DFT results

We ran DFT (r2SCAN) on Ba3SrSi2 (space group No. 26) and found that its F_vib including zero-point energy at 50 K is 18 meV atom⁻¹, its F_vib including zero-point energy at 100 K is 10 meV atom⁻¹, its F_vib including zero-point energy at 200 K is -20 meV atom⁻¹, its F_vib including zero-point energy at 298 K is -62 meV atom⁻¹, its F_vib including zero-point energy at 600 K is -236 meV atom⁻¹ and its F_vib including zero-point energy at 1000 K is -525 meV atom⁻¹.